Calculated properties

| crystal | symmetry | system | method | remark | result | experiment |
|---|---|---|---|---|---|---|
| ordered CuIn0.5Al0.5O2 | C2/m, no. 12 | - | DFT (PBEsol) | doubtful | ε∞ (isotropic average) 5.493; lattice thermal conductivity at room temperature, averaged over x, y and z 18.50 W/m-K; Tr(κL)/3 at room temperature with zero isotopic mass variance 18.67 W/m-K; polarization-averaged long-wavelength refractive index 2.344 | - |
| Hf3VGa2N2 | P3m1, no. 156 | - | r2SCAN meta-GGA | metallic, and in good metals electrons carry most of the heat | B/G 1.56; longitudinal speed of sound 5.33 km/s; transverse wave speed cT 3.13 km/s; average elastic wave velocity vm 3.47 km/s; θD 422 K; κL,min 1.1 W/m-K | - |
| TiNb2In | P4/mmm, no. 123 | - | r2SCAN meta-GGA | - | titanium 3d density of states at the Fermi energy per eV per titanium atom 1.51; niobium 4d density of states at the Fermi energy per eV per niobium atom 1.09; indium 5s density of states at the Fermi energy per eV per indium atom 0.028; indium 5p density of states at the Fermi energy per eV per indium atom 0.28 | - |
| TaNi2Ir | P4/mmm, no. 123 | - | r2SCAN meta-GGA | - | interband part of Im ε(ω) at a photon energy of 0.5 eV 20; interband part of Im ε(ω) at a photon energy of 0.75 eV 22; interband part of Im ε(ω) at a photon energy of 1 eV 31; interband part of Im ε(ω) at a photon energy of 1.25 eV 35; interband part of Im ε(ω) at a photon energy of 1.5 eV 36; interband part of Im ε(ω) at a photon energy of 2 eV 52 | - |
| Au6Mn5 | Immm, no. 71 | - | r2SCAN meta-GGA | not the ground state | cell volume per atom 17.2 A^3/atom | - |
| GaCr2V2Se8 | Imm2, no. 44 | - | r2SCAN meta-GGA | - | avg. Bader vol. (Ga) 15.0 Å3; avg. Bader vol. (Cr) 10.6 Å3; avg. Bader vol. (V) 10.4 Å3; avg. Bader vol. (Se) 27.7 Å3 | - |
| Ca2Pt4Zn3Ge | P-4m2, no. 115 | - | r2SCAN meta-GGA | - | Pt–Zn nearest-neighbor distance 2.47 Å; Pt–Ge nearest-neighbor distance 2.50 Å; Ca–Zn nearest-neighbor distance 3.18 Å | - |
| Ca4ZnO5 | I4, no. 79 | - | a thermal average over PBEsol's bands (fitted to HSE06's) | - | HSE06 conductivity effective mass of electrons 0.434 m_e | - |
| YMoN3 | Ama2, no. 40 | -0.75% biaxial strain in the (010) plane | MN15 | - | calculated E_gap 3.74 eV | - |
| Li2CaI4 | C2/m, no. 12 | - | r2SCAN meta-GGA | - | frequency of the lowest Γ-point optical mode (negative values denote imaginary frequencies) 33.23 cm-1 | - |
| LiZnPO4·H2O | Pca21, no. 29 | - | r2SCAN meta-GGA | - | density of states effective mass for electrons 0.53 m_e; effective density of states for electrons at room temperature 9.6e+18 cm⁻³; E_CB2 − E_CB1 0.41 eV; effective mass (holes) 18 m_e; hole density-of-states effective mass 15 m_e; valence band effective density of states Nv at room temperature 1.5e+21 cm⁻³ | - |
| Ti3VAl2N2 | P3m1, no. 156 | - | r2SCAN meta-GGA | - | second-order elastic constant C11 329 GPa; second-order elastic constant C12 65.6 GPa; second-order elastic constant C13 89.1 GPa; second-order elastic constant C33 322 GPa; second-order elastic constant C44 141 GPa; second-order elastic constant C14 1.9 GPa | - |
| α-bismuth sesquioxide | P21/c, no. 14 | migration of the O vacancy, ion charge: -2, path: the easiest | HSE06 on a learned potential's paths | - | barrier height for migration 0.90 eV | - |
| MgTiMo(PO4)3 | R3c | - | HSE06 hybrid DFT | - | calculated minimum direct band gap 1.40 eV | - |
| ferrous disulfide (FeS2) | C2/m, no. 12 | - | r2SCAN meta-GGA | - | E_hull 95 meV atom⁻¹; cohesive energy Ec 3.95 eV/atom; density ρ 4.77 g cm⁻³ | FeS2 (Pa-3): cohesive energy = 1152.1 kJ/mol, or 3.9802 eV per atom (standard enthalpy of atomisation at 298 K); FeS2 (pyrite, Pa-3): density = 4.9 g/cm³ |
| Pm-3m PdCu3(110) on R-3m NaInS2(10-14) | - | - | r2SCAN+rVV10 | - | shortest interfacial contact distance 2.25 Å; interfacial dipole shift 0.695 eV | - |